formula; symmetry; system; theory; remark; result; experiment
Ba3GdScS6; R-3c; -; r²SCAN+rVV10; -; "zz component of the Ba electric-field-gradient tensor in its principal axis system 5.55 ×10²¹ V/m²; EFG asymmetry parameter η at the Ba site 0.06; modulus of the barium nuclear quadrupole coupling e²Qq/h 31.7 MHz; frequency of the uppermost Ba NQR line 15.9 MHz; zz component of the Gd electric-field-gradient tensor in its principal axis system -19.1 ×10²¹ V/m²; EFG asymmetry parameter η at the Gd site 0.00"; -
monoclinic Pd-Ag-Au compound Pd2AgAu; P2/m; -; HISS; -; "density of states N(E) averaged over approximately EF ± 0.4 eV 0.337 states/eV per atom; mixing enthalpy with respect to R-3m PdAg and R-3m PdAu -16.59 meV/atom"; -
trigonal LaPdIrO6 (lanthanum palladium iridium oxide); P-31c; -; DFT-r2SCAN; -; "rate of change of the band gap with pressure 0.0 meV/GPa; calculated volume deformation potential of the band gap aV -0.01 eV; calculated hydrostatic deformation potential of the lowest direct gap (dE/d ln V) -0.99 eV; logarithmic volume derivative of the magnetic moment 0.27; hydrostatic bulk modulus 142 GPa"; -
triclinic Hg3SnH4 (mercury tin hydride); P-1; -; DFT-r2SCAN; -; volume per atom 19.2 A^3/atom; -
Ba3Pa2As2O5; I4/mmm; -; DFT-r2SCAN; -; "5p orbital population per Ba atom (occupied states) 5.9; occupied Ba 5p band center relative to the valence band maximum -13.17 eV; 6d orbital population per Pa atom (occupied states) 1.8; occupied Pa 6d band center relative to the valence band maximum -4.88 eV; 5f orbital population per Pa atom (occupied states) 1.5; occupied Pa 5f band center relative to the valence band maximum -3.51 eV"; -
scheelite-type yttrium vanadate; I4_1/a; Ge substituting for vanadium, 1 in every 4 substituted; r²SCAN+D3(BJ)-ATM; -; "calculated width of the largest electronic gap close to EF 2.995 eV; calculated energy of the lowest unoccupied state relative to the highest occupied state 0.000 eV"; undoped YVO4 (I41/amd): band gap 3.7 eV (host lattice of activated phosphor)
trigonal Ba2BO3Br; P-3m1; Se substituting for Br, Δμ at the growth limit of lowest defect ΔHf; r²SCAN with HSE06 band edges; further charges may be stable; "E_f(q = 0, EF = E_VBM) 0.85 eV; E_f(q = -1, EF = E_VBM) 2.24 eV"; -
CsMgMoF6; Imma; -; DFT-HSE06; -; magnitude of the largest Mo magnetic moment within atomic spheres 1.73 μB; -
trigonal Ti5S2Se6Te2; P3m1; -1% isotropic strain within the (0001) plane; rVV10; -; lowest optical phonon frequency at Γ (imaginary shown as negative) 15.37 cm⁻¹; -
C4H20Cl4CoN2O4; P-1; -; r²SCAN+U+rVV10; -; "modulus of the cobalt nuclear quadrupole coupling e²Qq/h 113 MHz; frequency of the uppermost Co NQR line 23.2 MHz"; -
tetragonal Sr2BaSiO; P4/mmm; -; r²SCAN+rVV10; -; formation energy from the elements -1.45 eV atom⁻¹; -
tetragonal magnesium dicarbide; P4_2/mnm; -; DFT-r2SCAN; -; K0 83 GPa; -
CaV(PO4)2; C2/m; -; r²SCAN+U; -; "energy above the convex hull 0.0 meV/atom; density 3.26 g cm⁻³"; -
tetragonal Fe-Pt-Pd compound Fe3Pt2Pd3; P-4m2; +4.5% isotropic strain within the (001) plane; DFT-r2SCAN; -; "density of states N(E) averaged over approximately EF ± 0.2 eV 0.640 states/eV per atom; spin polarization near EF -49.65 %; highest spin magnetic moment among all atomic sites 3.303 μB"; -
rhombohedral Ba-Au-In compound Ba6AuIn; R-3; -; DFT-r2SCAN; -; "logarithmic volume derivative of the magnetic moment 0.40; hydrostatic bulk modulus 11.4 GPa"; -
rhombohedral InScAl3N5 (indium scandium aluminum nitride); R3m; uniaxial [0001] strain of +1.2%; DFT-r2SCAN; -; strain averaged over the two transverse directions -0.251 %; -
monoclinic Zn2BeSeTeS; Cm; -; PET-OMat-S (machine-learned potential); -; volume per atom 22.1 A^3/atom; -
CoSi2–Si(100) interface, with segregated Zr; -; -; DFT-r2SCAN; -; interface energy 0.89 J m-2; -
monoclinic Sc5NbN6 (scandium niobium nitride); C2/m; -; DFT-r2SCAN; metallic, and in good metals electrons carry most of the heat; "ratio of bulk to shear moduli (K/G) 1.30; speed of longitudinal sound waves 9.71 km s⁻¹; transverse speed of sound 5.98 km s⁻¹; average sound speed v_avg 6.60 km s⁻¹; Debye temperature θD 880 K; minimum phonon thermal conductivity 2.4 W/(m·K)"; -
CsFeF3; C2/c; -; r²SCAN+U; -; "5p orbital population per Cs atom (occupied states) 6.0; occupied Cs 5p band center relative to the valence band maximum -7.48 eV; 3d orbital population per Fe atom (occupied states) 6.1; occupied Fe 3d band center relative to the valence band maximum -3.38 eV; 2p orbital population per F atom (occupied states) 5.8; occupied F 2p band center relative to the valence band maximum -4.63 eV"; -
orthorhombic SnCuYSe2S; Cmcm; -; r²SCAN+SOC; -; intrinsic σ/τ at 900 K 0.0018 ×10¹⁸ per Ω m s; -
MnFeB3; Cmcm; u: 7.2, double counting: fixed, bands: pbesol, kelvin: 600; PBEsol+DMFT at 600 K with U = 7.2 eV and a fixed double counting; -; percentage of magnetic-ion-derived states at the poorer edge of the DMFT gap Eg, reported as 0 if Eg is zero or set by a wide band 0.00 %; -
rhombohedral Li2SiWO6; R3; -; DFT-PBEsol; -; calculated band gap 3.05 eV; -
monoclinic Sc-Zr compound Sc2Zr; C2/c; -; DFT-r2SCAN; -; "zz component of the Sc electric-field-gradient tensor in its principal axis system 2.04 ×10²¹ V/m²; EFG asymmetry parameter η at the Sc site 0.14; modulus of the scandium nuclear quadrupole coupling e²Qq/h 10.9 MHz; frequency of the uppermost Sc NQR line 2.32 MHz; zz component of the Zr electric-field-gradient tensor in its principal axis system 3.86 ×10²¹ V/m²; EFG asymmetry parameter η at the Zr site 0.52"; -
tetragonal Cu2CdHfSe4 (copper cadmium hafnium selenide); I-42m; uniaxial [001] strain of -1%; DD-RSH-CAM; -; calculated Eg^dir 2.456 eV; -
hexagonal La5Ge3Se; P6_3/mcm; -; DFT-r2SCAN; -; site-resolved magnetic moment (Ge) -0.04 μB; -
K3IrCl6; P21/c; -; r²SCAN+rVV10; -; "conduction-band density-of-states effective mass 3.4 m_e; effective density of states at the conduction band edge at 300 K 1.5e+20 per cm³; energy separation to the next conduction band 0.00 eV; hole effective mass mh* 18 m_e; valence band DOS mass 16 m_e; NV (300 K) 1.6e+21 per cm³"; -
YAlSe3; Pm; -; r²SCAN+rVV10; -; K0 33 GPa; -
RbGdO2; R-3m; -; DFT-r2SCAN; -; θCW -24 K; -
monoclinic Tl2ThBr6 (thallium thorium bromide); P2_1/c; -; r²SCAN+rVV10; -; magnetic moment per atom 0.00 μ_B/atom; -
rhombohedral Ni-Au-Zn compound NiAu6Zn12; R-3m; -; DFT-r2SCAN; -; DOS(EF) 0.27 per eV per atom; -
rhombohedral TlK2AsBr6; R3; same cell size and shape as K2TlAsCl6; DFT-PBEsol; -; lowest optical phonon frequency at Γ (imaginary shown as negative) 35.83 cm⁻¹; -